First-principles data

CsLiAl2Te2S2 (space group C2/m, no. 12) / r²SCAN+rVV10 / unit-cell volume (32 atoms): 944.3 Å³
DyIrF7 (space group P21, no. 4) / DFT-r2SCAN / cell volume: 256.7 Å³ / number of formula units Z: 2 / volume per atom: 14.26 Å³
TiSiN2O (space group Cc, no. 9) / MACE-MPA-0 (machine-learned potential) / unit cell volume: 287.4 Å³ / number of formula units Z: 4
TiCuAl (space group F-43m, no. 216) / DFT-PBEsol / conventional cell volume: 189.9 Å³ / number of atoms in the cell: 12
Mn2Te2Se (space group P-3m1, no. 164) / r²SCAN+rVV10 / unit-cell volume (Z = 16): 1886 Å³
MnFeCo (space group Pnma) / DFT-r2SCAN / cell volume: 147.1 Å³ / number of atoms in the cell: 12
Mn3O2F2 (space group I41md, no. 109) / r²SCAN+U / unit cell volume: 367.9 Å³ / number of formula units Z: 4 / volume per atom: 13.14 Å³
NaSnF2Br (space group P21/m) / DFT-HSE06 / unit cell volume (10 atoms): 213.0 Å³
Pb2HgSnTeSe3 (space group Pm) / DFT-r2SCAN / conventional cell volume: 234.0 Å³ / number of formula units Z: 1 / volume per atom: 29.25 Å³
CaSn2 (space group Cmcm, no. 63) / MACE-MPA-0 (machine-learned potential) / unit-cell volume (Z = 4): 333.1 Å³
In2PAs (space group P-4m2) / PET-OMAD-S (machine-learned potential) / unit cell volume: 107.1 Å³ / number of formula units Z: 1
B1 cesium bromide / DFT-PBEsol / volume of the conventional unit cell: 371.3 Å³ / number of atoms in the cell: 8
Ga3AlP3As (space group P3m1, no. 156) / PET-MAD-S 1.6 (machine-learned potential) / cell volume: 167.6 Å³ / number of formula units Z: 1
Ga2PAs (space group R3m) / DFT (LDA) / volume of the unit cell (hexagonal axes): 498.3 Å³ / number of formula units Z: 6 / volume per atom: 20.76 Å³
C12H10N2O3 (space group P-1, no. 2) / r²SCAN+rVV10 / conventional cell volume (Z = 2): 505.4 Å³
CoPdPt6Ge4 (space group Pm, no. 6) / DFT-HSE06 / unit cell volume (12 atoms): 179.5 Å³